First-principles data

compound  space group  system  theory  result
cubic NiSbTe  P2_13  (001) surface, thickness t = 6.3 Å  PBEsol+DMFT  γ 8.349 mJ/(mol K²)
orthorhombic CoGdPbSi2  Fmm2  -  PBEsol+DMFT  γ 3.805 mJ/(mol K²)
monoclinic Ca3Ge4Ru2  C2/m  -  r²SCAN  convex hull distance ΔE_hull 49 meV per atom; E_coh 4.42 eV/atom; density of states at the Fermi level 0.43 per eV per atom; unenhanced Sommerfeld coefficient γ 9.09 mJ/(mol K²); density 5.46 g/cm³
tetragonal Au2RhSc  P4/mmm  -  PBEsol+DMFT  γ 1.852 mJ/(mol K²)
GaSiP  R3m  -  r²SCAN  S at 298.15 K 68.67 J/(mol K)
tetragonal Ir6VW  P4/mmm  -  r²SCAN  convex hull distance ΔE_hull 30 meV per atom; E_coh 7.35 eV/atom; density of states at the Fermi level 0.50 per eV per atom; unenhanced Sommerfeld coefficient γ 9.36 mJ/(mol K²); density 20.34 g/cm³; E_form (SOC) -0.426 eV/atom
cubic Ba2NiPtS6  Fm-3m  at p = 1 GPa  PBEsol+DMFT  γ 27.66 mJ/(mol K²)
Tm2Fe3Si5  P4/mnc  -  r²SCAN  convex hull distance ΔE_hull 0.0 meV per atom; density of states at the Fermi level 0.29 per eV per atom; unenhanced Sommerfeld coefficient γ 6.9 mJ/(mol K²); density 7.56 g/cm³; non-4f contribution to the total magnetic moment 0.00 μB per formula unit